PET-MAD-S 1.6 (machine-learned potential) run on Zr4C2AsSe [P-6m2] finished: unit cell volume (Z = 1) = 131.6 Å³
SevenNet-l3i5 (machine-learned potential) run on ordered Ta0.75Nb0.25C [Pm-3m] finished: unit cell volume (8 atoms) = 90.33 Å³
r²SCAN run on thenardite-type Ag2SO4 finished: unit cell volume (Z = 8) = 766.6 Å³, volume per atom = 13.69 Å³
PET-OMat-S (machine-learned potential) run on GaInNiZr6 [P-6] finished: unit cell volume (9 atoms) = 187.3 Å³, volume per atom = 20.81 Å³
r2SCANh run on B5AlN4P2 [R3] finished: unit cell volume (hexagonal axes, 36 atoms) = 320.1 Å³
r²SCAN run on Cd2Zn3SSe4 [C2] finished: unit cell volume = 486.1 Å³, number of formula units Z = 2
SevenNet-l3i5 (machine-learned potential) run on Ti2TaC3 [P-6m2] finished: unit cell volume = 149.9 Å³, number of atoms in the cell = 12
PBEsol run on Sb4Se3SI4 [Pm] finished: unit cell volume (12 atoms) = 396.6 Å³
PET-MAD-S 1.6 (machine-learned potential) run on MgCd2TeSe2 [C2/m] finished: unit cell volume = 287.6 Å³, number of formula units Z = 2, volume per atom = 23.97 Å³
PBEsol run on HfC [Immm] finished: unit cell volume = 48.83 Å³, number of formula units Z = 2
r²SCAN run on ferroelectric CsH2PO4 finished: unit cell volume (Z = 2) = 234.7 Å³, volume per atom = 14.67 Å³
r²SCAN run on PtZr2 [I4/mcm] finished: unit cell volume = 243.6 Å³, number of formula units Z = 4
PBEsol run on Ru3La2Ge [R-3m] finished: unit cell volume (hexagonal axes, 18 atoms) = 329.0 Å³
r2SCAN+rVV10 run on Y3SrTe4 [I4/mmm] finished: unit cell volume = 488.6 Å³, number of formula units Z = 2
PBEsol run on B7P2Bi3Sb2 [R3m] finished: unit cell volume (hexagonal axes, Z = 3) = 712.3 Å³, volume per atom = 16.96 Å³
MS0 run on Ga3Al2N3O3 [Pmm2] finished: unit cell volume (11 atoms) = 131.0 Å³, volume per atom = 11.91 Å³
PET-OMat-S (machine-learned potential) run on InZnAgPd [F-43m] finished: unit cell volume = 275.7 Å³, number of formula units Z = 4, volume per atom = 17.23 Å³
r2SCAN+rVV10 run on CsI2Cl5 [P2_1] finished: unit cell volume = 543.8 Å³, number of formula units Z = 2
rVV10 run on C8O4Te2 [Pnnm] finished: unit cell volume = 447.5 Å³, number of formula units Z = 2
r²SCAN run on ReYbN3 [C2/c] finished: unit cell volume (Z = 8) = 593.6 Å³
LDA run on SnO2 [P3_121] finished: unit cell volume (9 atoms) = 130.4 Å³, volume per atom = 14.49 Å³
PBE run on antifluorite K2Se finished: unit cell volume = 464.9 Å³, number of atoms in the cell = 12
LDA run on CaZn3 [Pm-3m] finished: unit cell volume = 67.67 Å³, number of formula units Z = 1
PBEsol run on calcite CaCO3 [R-3c] finished: unit cell volume (hexagonal axes, Z = 6) = 364.5 Å³
r²SCAN run on HgTa3N [Cmcm] finished: unit cell volume (Z = 4) = 311.3 Å³
r2SCAN+rVV10 run on Ag2BaSiTeS3 [Cm] finished: unit cell volume (Z = 2) = 396.8 Å³, volume per atom = 24.80 Å³
r2SCAN+D4 run on (C4H7N)2(Br2) [P-1] finished: unit cell volume (26 atoms) = 289.9 Å³
r²SCAN run on Rh4YB [P6/mmm] finished: unit cell volume (12 atoms) = 180.0 Å³
PBEsol+D3 run on CdAg2SiSeTe3 [Cm] finished: unit cell volume (16 atoms) = 444.9 Å³
r2SCAN+U run on KVO5As [Pna2_1] finished: unit cell volume = 913.3 Å³, number of atoms in the cell = 64
r2SCAN+rVV10 run on tellurobismuthite (Bi2Te3) finished: unit cell volume (hexagonal axes) = 525.9 Å³, number of atoms in the cell = 15
r²SCAN run on BaZn2F6 [P-31m] finished: unit cell volume (9 atoms) = 139.0 Å³